DFT results

| Formula | Space group | Case | Functional | Remark | Result | measured |
|---|---|---|---|---|---|---|
| orthorhombic K₂CdSiO₄ | Pca2₁, orthorhombic | - | r2SCAN with spin–orbit coupling | - | r2SCAN-calculated gap including spin-orbit effects 3.33 eV | - |
| triclinic C₆H₂B₂Cl₂S₄ | P1̄, triclinic | under 2 GPa pressure | HSE06+D3 | doubtful | m_e* 2.75 m0 | - |
| trigonal CsSmMnBr₆ | P312, trigonal | - | DFT-HSE06 | 4f levels left out | calculated min. direct gap 4.72 eV | - |
| trigonal SrTiP₂O₈ | P3̄, trigonal | - | DFT-PBEsol | - | compression modulus 45 GPa | - |
| rhombohedral CrMnFeAl | R3m, rhombohedral | - | DFT-r2SCAN | - | total magnetic moment per atom 0.0 Bohr magnetons per atom | - |
| tetragonal SrMgPdSn₂ | P4/nmm, tetragonal | - | DFT-r2SCAN | - | wavelength of the dip in reflectivity 410 nm; minimum reflectance of the dip 38 % | - |
| wurtzite-stannite Cu₂ZnSiSe₄ | - | - | an optimally tuned hybrid (PBE-based) | - | tuned percentage of short-range HF exchange 26.4 %; Wannier spread Ω of the orbital used for tuning 3.97 Å² | - |
| monoclinic HgCd₂Se₃ | Cc, monoclinic | In_{Cd}, 4a (0.5, 0.08, 0.5), allowed μ_i giving the lowest defect ΔH_f | r2SCAN+rVV10 with HSE06 band edges | - | formation energy in the +1 charge state with the Fermi level at the valence band maximum -0.94 eV; formation energy in the 0 charge state with the Fermi level at the valence band maximum -0.02 eV | - |
| Mn3FeRu2Ni3Ga3 | Imm2 | - | PET-OMat-S (machine-learned potential) | - | E_form -0.2 eV atom⁻¹ | - |
| stannite Ag₂ZnSnTe₄ | - | - | r2SCAN+rVV10 | - | r.m.s. amplitude of thermal vibration of Te along the c-axis at T = 298 K 0.127 angstrom; Te RMS displacement ⊥ c at 298 K 0.139 angstrom | - |
| hexagonal SrRuO₃ | P6₃mc, hexagonal | - | DFT-r2SCAN | - | magnitude of e²qQ/h at the Ru site 114 MHz; max. NQR freq. (Ru) 34.3 MHz; electric field gradient V_zz at O -6.71 ×10²¹ V/m²; (V_xx − V_yy)/V_zz at the O site 0.52; magnitude of e²qQ/h at the O site 4.16 MHz; max. NQR freq. (O) 1.19 MHz | - |
| orthorhombic YScN₂ | Pmmn, orthorhombic | biaxially strained by +0.75% in the (001) plane | DFT-r2SCAN | - | lowest zone-centre optic mode frequency (negative when imaginary) 102.1 1/cm | - |
| tetragonal Li₂Nb₂OsIrGa₂ | P4̄m2, tetragonal | - | DFT-r2SCAN | - | electric field gradient V_zz at Nb 0.47 ×10²¹ V/m²; (V_xx − V_yy)/V_zz at the Nb site 0.97; magnitude of e²qQ/h at the Nb site 3.60 MHz; max. NQR freq. (Nb) 0.551 MHz; electric field gradient V_zz at Ga -1.36 ×10²¹ V/m²; (V_xx − V_yy)/V_zz at the Ga site 0.99 | - |
| tetragonal BiNpO₄ | P4/mmm, tetragonal | - | DFT-HSE06 | - | calculated min. direct gap 1.15 eV | - |
| FrCuS | Cmcm | - | r2SCAN+rVV10 | - | m_e* along c 0.18 m0; electron effective mass along [100] 0.76 m0; effective electron mass in the b direction 1.2 m0 | - |
| monoclinic Cu₃AsS₃ | C2/c, monoclinic | - | DFT-HSE06 | - | calculated E_gap 1.8 eV | Cu3AsS3 (phase not stated): band gap = 1.0 eV |
| monoclinic ordered LiGaTe₀.₅Se₁.₅ | C2, monoclinic | - | G0W0 with spin-orbit coupling | - | calculated E_gap 3.4 eV | - |
| orthorhombic Cs₂KCuSiTe₄ | P2₁2₁2₁, orthorhombic | - | DFT-r2SCAN | - | E_form -0.8 eV atom⁻¹ | - |
| cubic NaLi₃TiS₄ | P4̄3m, cubic | - | PET-OMat-S (machine-learned potential) | - | compression modulus 23 GPa | - |
| SnGeS2Se2 | Cm | - | rev-vdW-DF2 | - | E_form -0.3 eV atom⁻¹ | - |
| tetragonal ordered Mg₀.₂Cd₀.₈O | I4̄, tetragonal | - | DFT-r2SCAN | - | mean net atomic charge of Mg from Bader analysis 1.73 e; mean net atomic charge of Cd from Bader analysis 1.19 e; mean net atomic charge of O from Bader analysis -1.30 e | - |
| cubic Co₂Si | Fm3̄m, cubic | - | MACE-MPA-0 (machine-learned potential) | - | E_form -0.2 eV atom⁻¹ | Co2Si (Pnma): formation enthalpy = -115 kJ/mol (298 K) |
| cubic Pd₆ScO₈ | Fm3̄m, cubic | - | DFT-r2SCAN | - | shear modulus μ 32.7 GPa; E 92.0 GPa; Poisson's ratio 0.41; volumetric mass density 6.34 g/cm3; bulk modulus under hydrostatic loading 163 GPa; universal elastic anisotropy index 0.02 | - |
| monoclinic Ba₂HgS₂Br₂ | C2/m, monoclinic | - | DFT-r2SCAN | doubtful | directional harmonic mean hole mass ⟨1/m_h*⟩⁻¹ 1.713 m0 | - |
| orthorhombic HfZn₁₆ | Cmcm, orthorhombic | - | DFT-r2SCAN | - | density of states at the Fermi energy including spin-orbit interaction 0.22 per eV per atom; E_coh with spin-orbit coupling 1.81 eV atom⁻¹ | - |
| Co2AgCu | R-3m | spins 90° spiral | WC | - | density of states within about 0.4 eV of the Fermi energy 1.458 states/eV per atom; largest local magnetic moment (spin contribution) 1.459 μB | - |
| tetragonal ZrNi₉Zn₂ | P4/mmm, tetragonal | - | DFT-r2SCAN | - | Im ε_inter at ħω = 0.5 eV 73; Im ε_inter at ħω = 0.75 eV 54; Im ε_inter at ħω = 1 eV 45; Im ε_inter at ħω = 1.25 eV 42; Im ε_inter at ħω = 1.5 eV 52; Im ε_inter at ħω = 2 eV 24 | - |
| orthorhombic Sc₄HfAs₅ | Immm, orthorhombic | - | DFT-r2SCAN | - | mean Bader basin volume V_Bader of Sc 11.0 Å^3; mean Bader basin volume V_Bader of Hf 14.2 Å^3; mean Bader basin volume V_Bader of As 28.9 Å^3 | - |
| Ac2NiScO6 | C2/m | - | r2SCAN+U | - | hull distance 36 meV/atom; volumetric mass density 8.45 g/cm3; formation energy per atom including spin-orbit coupling -3.156 eV atom⁻¹ | - |
| La2Pd4SnSi3 | P-4m2 | - | DFT-r2SCAN | - | mean Bader basin volume V_Bader of La 21.2 Å^3; mean Bader basin volume V_Bader of Pd 20.5 Å^3; mean Bader basin volume V_Bader of Sn 19.9 Å^3; mean Bader basin volume V_Bader of Si 16.6 Å^3 | - |
| tetragonal SrZnBi₂ | I4/mmm, tetragonal | holes in the valence band | HSE06 with spin–orbit coupling | - | Seebeck coefficient (1e+18 cm⁻³ doping, 300 K) -6 μV K⁻¹; Seebeck coefficient (1e+19 cm⁻³ doping, 300 K) -2 μV K⁻¹; Seebeck coefficient (1e+20 cm⁻³ doping, 300 K) 24 μV K⁻¹; Seebeck coefficient (1e+21 cm⁻³ doping, 300 K) 30 μV K⁻¹ | - |
| Td-WTe₂ (001)/tetragonal copper gallium sulfide (101) stack | - | - | r2SCAN+rVV10 | this method failed a lab check: work of separation | ideal work of separation 0.26 J m⁻² | - |